Calculated properties

At the r²SCAN level, double perovskite IrYSr₂O₆ (P2₁/c, No. 14) shows a d ln M/d ln V of 0.07 and a bulk modulus B of 152 GPa.
At the r²SCAN+rVV10 level, cubic SrZrO₃(110) on top of AlGaAs₂(100) [zincblende (110)] shows a work of separation (WoS) of 1.97 J/m2, a smallest cross-interface atomic separation of 1.76 Å and an interface dipole potential step ΔV of -1.22 eV.
At the r²SCAN level, rhombohedral ZnNi₂La (R-3m, No. 166) shows a mean atomic volume of 18.0 Å3/atom.
According to r²SCAN+rVV10, Hf₂Si(001) on top of TiS₃(10-1) (remark: this method failed a lab check: work of separation) has a work of separation (WoS) of 4.30 J/m2.
As measured, ZnRb3Br5 (phase not stated) has a refractive index of 1.656 (at 589 nm). At the HSE level, orthorhombic ZnRb₃Br₅ (Pnma, No. 62) shows a high-frequency dielectric constant of 2.77, a refractive index n of 1.67, a Δn of 0.011, a reflectance R (hν < Eg) of 0.062 and a high-frequency polarizability α∞ of 27.3 Å³ per formula unit.
At the r²SCAN level, cubic InAgScY (F-43m, No. 216) shows a bulk modulus B0 of 74 GPa.
At the HSE06+BSE level, cubic LiRb₂AsF₆ (Fm-3m, No. 225) (uniaxial strain ε = -2.4% along [001]) shows a ground-state direct-exciton binding energy of 1.573 eV, an energy of the lowest optically active exciton of 4.697 eV and a refractive index at 589 nm including excitonic effects of 1.685.
At the r²SCAN+U shifted to the HSE06 gap level, spinel zinc cobaltite shows an optical absorption edge at 10 μm⁻¹ (direct transitions only) of 4.26 eV, a direct optical absorption coefficient α at λ = 589 nm of 0.00 per μm and an ideal solar cell efficiency for a 0.5 μm thick absorber with direct absorption only of 0.0 %.
At the r²SCAN level, CuZn3InS5 (P1) shows an effective electron mass at 2° to the a* axis of 0.18 m_e and an effective mass of electrons in the plane perpendicular to that direction of 0.21 m_e.
At the r²SCAN level, cubic NpTl₃O₆ (Fm-3m, No. 225) shows an energy above hull (E_hull) of 102 meV/atom, an energy of cohesion of 4.39 eV atom⁻¹, a calculated density of 9.95 g cm⁻³ and a formation energy with SOC of -1.608 eV atom⁻¹.
According to r²SCAN, tetragonal CdNi₂Pr₂ (P4/mbm, No. 127) has a Pr 5d electron count per atom (filled states) of 2.5, a Pr 5d-band center vs. EF (occupied states) of -1.99 eV, a Ni 3d electron count per atom (filled states) of 8.9, a Ni 3d-band center vs. EF (occupied states) of -1.65 eV, a Cd 4d electron count per atom (filled states) of 9.9 and a Cd 4d-band center vs. EF (occupied states) of -8.89 eV.
At the r²SCAN with HSE06 band edges level, interstitial Zr in Lu4Zr3O12 (P1) shows a no. of unpaired e⁻ (charge +4) of 0.00, a no. of unpaired e⁻ (charge +3) of 1, a no. of unpaired e⁻ (charge +2) of 2, a no. of unpaired e⁻ (charge +1) of 1, a no. of unpaired e⁻ (charge 0) of 0.00 and a no. of unpaired e⁻ (charge -1) of 1.